## hexagonal boron(III) bromide (BBr3) (P6_3/m, No. 176), P = 8 GPa
r2SCAN+D3(BJ) results
volume: 21.6 Å³/atom

## orthorhombic AZTS (Ag2ZnSnS4) (Ama2, No. 40)
SevenNet-l3i5 (machine-learned potential) results
volume: 23.8 Å³/atom

## tetragonal As4SiSnZn2 (I-42m, No. 121), P = 1 GPa
MACE-MPA-0 (machine-learned potential) results
lowest optical phonon at the zone centre (negative if imaginary): 71.55 cm⁻¹

## trigonal Cl2Pb2S (P-3m1, No. 164)
r2SCAN + SOC results
valence spin splitting: 0.00 meV
valence spin splitting coefficient α: 0.00 eV Å
conduction spin splitting: 0.00 meV
conduction spin splitting coefficient α: 0.00 eV Å

## triclinic Bi14MoO24 (P1, No. 1), (112) facet, outermost layer BiO, subsurface Bi2O2 and BiO3, from the bulk band edges
HSE06 results
surface ionization energy: 5.85 eV

## monoclinic digallium pentatelluride (Ga2Te5) (C2/m, No. 12)
r2SCAN+rVV10 results
energy of formation: -0.28 eV/atom

## monoclinic IrSbSe4 (C2/m, No. 12)
Meep, on r2SCAN+rVV10 with the gap of HSE06 results
wire-grid extinction ratio at 193 nm: 21.7 dB
wire-grid transmittance at 193 nm: 31 %

## orthorhombic-I hafnium(IV) oxide (Pbca, No. 61), (121) facet, outermost layer O, subsurface 4 O, from the bulk band edges
HSE06 results
surface ionization energy: 8.29 eV

## BaPt2Ge2 (I4/mmm)
r2SCAN results
states at the Fermi level per eV per atom of its element (Ba 5d): 0.53
states at the Fermi level per eV per atom of its element (Pt 5d): 0.22
states at the Fermi level per eV per atom of its element (Ge 4s): 0.031
states at the Fermi level per eV per atom of its element (Ge 4p): 0.45

## wurtzite zinc monoxide, Ag_{Zn}-V_{O} associate
HSE06 results
remark: shallow levels aren't counted
highest stable charge: 2 e
lowest stable charge: -1 e

## trigonal C3Si2Sn7 (P3m1, No. 156), P = 6 GPa
PBEsol results
volume: 18.8 Å³/atom

## tetragonal Cu2MnS4Zr (I-42m, No. 121)
r2SCAN results
electron mass (in the ab plane): 2.2 m_e
electron mass (along c): 1.5 m_e

## monoclinic barium hexathiodiphosphate(IV) (Ba2P2S6) (P2_1/c, No. 14), N_{S} center, 4e (0.14, 0.21, 0.96), under optimal growth conditions for forming this defect
r2SCAN+rVV10 with HSE06 band edges results
formation energy with Fermi level in mid gap: 1.59 eV

## tetragonal Ga2Sn2Sr (I4/mmm, No. 139)
r2SCAN results
energy of formation: -0.34 eV/atom

## cubic Fe4PdPt (F-43m, No. 216), +2% uniaxial strain parallel to [001]
r2SCAN+rVV10 results
density of states within about 0.2 eV of the Fermi level: 0.482 states/eV per atom
spin polarisation near the Fermi level: -53.13 %
largest spin moment on one atom: 2.852 μB
energy relative to the unstrained cell: 2.592 meV/atom
uniaxial stress, positive in tension: 3.250 GPa

## tetragonal BiInSn2 (I-42d, No. 122)
r2SCAN+rVV10 results
field gradient Vzz (In): -0.94 ×10²¹ V/m²
field gradient's asymmetry (In): 0.00
quadrupole coupling size (In): 17.6 MHz
highest NQR line (In): 2.94 MHz
field gradient Vzz (Sn): -22.6 ×10²¹ V/m²
field gradient's asymmetry (Sn): 0.59